Simulation summary

r²SCAN predicts that Y2Pd3GaSi4 in P-4m2 has an ε_2 at 3 eV excluding the intraband (Drude) term of 14 and an ε_2 at 5 eV excluding the intraband (Drude) term of 7.9.